[r2SCAN+U fit to orders] Mn3F8 (P-1, no. 2): magnon band width W_mag (fit to spin configurations) = 48 meV, Curie–Weiss temperature ΘCW from exchange parameters fitted to magnetic orderings = 160 K, spin-wave stiffness D from energy mapping = 23 meV Å²
[r2SCAN+U fit to orders] NiF3 (C2/c, no. 15): magnon band width W_mag (fit to spin configurations) = 233 meV, Curie–Weiss temperature ΘCW from exchange parameters fitted to magnetic orderings = 278 K, spin-wave stiffness D from energy mapping = 342 meV Å²
[r2SCAN+U+rVV10 fit to orders] RbFeCl3 (Cmmm, no. 65): magnon band width W_mag (fit to spin configurations) = 30 meV, Curie–Weiss temperature ΘCW from exchange parameters fitted to magnetic orderings = -284 K, magnon velocity vm by energy-mapping analysis = 13.5 km s⁻¹; vs measured: RbFeCl3 (6H, P63/mmc): Curie-Weiss temperature -134 K (polycrystal, magnetic susceptibility)
[r2SCAN+U fit to orders] FeCO3 (C2/c, no. 15): magnon band width W_mag (fit to spin configurations) = 3 meV, Curie–Weiss temperature ΘCW from exchange parameters fitted to magnetic orderings = -27 K, magnon velocity vm by energy-mapping analysis = 1.7 km s⁻¹, mean-field Néel temperature T_N from energy mapping = 24 K; vs measured: FeCO3 (R-3c): Curie-Weiss temperature -14 K (susceptibility fit above TN)
[r2SCAN+U fit to orders] MgVO3 (Cc, no. 9): magnon band width W_mag (fit to spin configurations) = 94 meV, Curie–Weiss temperature ΘCW from exchange parameters fitted to magnetic orderings = 98 K, spin-wave stiffness D from energy mapping = 120 meV Å²
[r2SCAN+U fit to orders] CsFeF4 (P4/mmm): magnon band width W_mag (fit to spin configurations) = 42 meV, Curie–Weiss temperature ΘCW from exchange parameters fitted to magnetic orderings = -424 K, magnon velocity vm by energy-mapping analysis = 17.5 km s⁻¹, mean-field Néel temperature T_N from energy mapping = 406 K; vs measured: CsFeF4 (α): Curie-Weiss temperature -390 K (high-temperature fit)
[r2SCAN+U fit to orders] CsCoO2 (I4122, no. 98): magnon band width W_mag (fit to spin configurations) = 162 meV, Curie–Weiss temperature ΘCW from exchange parameters fitted to magnetic orderings = -1431 K, magnon velocity vm by energy-mapping analysis = 51.7 km s⁻¹
[r2SCAN+rVV10 fit to orders] Co2PtS3 (P-4m2, no. 115): magnon band width W_mag (fit to spin configurations) = 134 meV, Curie–Weiss temperature ΘCW from exchange parameters fitted to magnetic orderings = -875 K
[r2SCAN+U fit to orders] SrCrF6 (C2/m): magnon band width W_mag (fit to spin configurations) = 4 meV, Curie–Weiss temperature ΘCW from exchange parameters fitted to magnetic orderings = 8 K, spin-wave stiffness D from energy mapping = 7 meV Å²
[r2SCAN+U fit to orders] MnF3 (C2/c, no. 15): magnon band width W_mag (fit to spin configurations) = 58 meV, Curie–Weiss temperature ΘCW from exchange parameters fitted to magnetic orderings = 216 K, spin-wave stiffness D from energy mapping = 52 meV Å²; vs measured: Curie-Weiss temperature 8 K
[r2SCAN+U fit to orders] hematite (Fe2O3): magnon band width W_mag (fit to spin configurations) = 110 meV, Curie–Weiss temperature ΘCW from exchange parameters fitted to magnetic orderings = -1040 K, magnon velocity vm by energy-mapping analysis = 33.3 km s⁻¹, mean-field Néel temperature T_N from energy mapping = 1023 K; vs measured: Curie-Weiss temperature -2000 K (hematite)
[r2SCAN+U fit to orders] KCoCl3 (R-3c, no. 167): magnon band width W_mag (fit to spin configurations) = 44 meV, Curie–Weiss temperature ΘCW from exchange parameters fitted to magnetic orderings = -296 K, magnon velocity vm by energy-mapping analysis = 19.0 km s⁻¹, mean-field Néel temperature T_N from energy mapping = 255 K